Computed values

C₃Ta₂W in P6₃/mmc
functional: r²SCAN
magnetic moment per formula unit: 0.00 μB

Au₆MnTa in C2/m
functional: r2SCAN+rVV10
remark: another spin order may be lower
total magnetic moment: 4.42 μB per formula unit